Calculated properties

formula	method	interface dipole (ID) [eV]
Cs₂PtC₂(112̄0) covered by NbP(001)	r2SCAN+rVV10	2.47